Simulation summary

V_Cd in černýite (copper cadmium tin sulfide) was studied in r2SCAN with HSE06 band edges (remark: further charges may be stable), where its transition level above valence band (0/-1) equals 0.08 eV, its transition level below conduction band (0/-1) equals 0.98 eV, its transition level above valence band (-1/-2) equals 0.35 eV and its transition level below conduction band (-1/-2) equals 0.72 eV.
Within HISS, VNi2Si3 in P-4m2 is found to have a density of states within about 0.2 eV of the Fermi level of 0.354 states/eV per atom.
Within r²SCAN, BaLaSbO5 in C2/m (no spin) is found to have an energy of formation of -2.73 eV/atom.
BaSiCl6 in Fm-3m was studied in DFT-LDA, where its mean electron mass equals 0.49 m_e.
MgNiRhIn in F-43m was studied in r²SCAN, where its log moment slope with log volume equals 6.49 and its hydrostatic bulk modulus equals 135 GPa.
Pm-3m HfRu(110) on R-3m RbLaS2(10-14) was studied in r2SCAN+rVV10, where its shortest distance across equals 2.61 Å and its interface dipole equals 2.11 eV.
PtNiCuAl3 in P4mm was studied in PET-OMat-S (machine-learned potential) (remark: without LO-TO splitting), where its top optical phonon equals 355 cm-1.
La6P3TeS2 in C2/m was studied in r2SCAN+rVV10, where its elastic constant (C46) equals -10.6 GPa.
InGa3P4 in Pm (at 1.5 GPa) was studied in GFN1-xTB (tight binding), where its lowest optical phonon at the zone centre (negative if imaginary) equals 49.99 cm⁻¹.
Within r2SCAN with HSE06 band edges, N_O in BaIn2O4 in P21/c (site 4e at 0.46 0.6 0.19) is found to have a transition level above valence band (0/-1) of 1.60 eV and a transition level below conduction band (0/-1) of 1.11 eV.
Within r²SCAN, K3CaPu2O6 in C2/m is found to have a magnetisation of 0.52 T.
Ca3PbBr6Cl2 in C2/m was studied in r2SCAN+rVV10, where its field gradient Vzz (Pb) equals 4.13 ×10²¹ V/m², its field gradient's asymmetry (Pb) equals 0.69, its field gradient Vzz (Cl) equals -5.34 ×10²¹ V/m², its field gradient's asymmetry (Cl) equals 0.49, its quadrupole coupling size (Cl) equals 10.5 MHz and its highest NQR line (Cl) equals 5.48 MHz.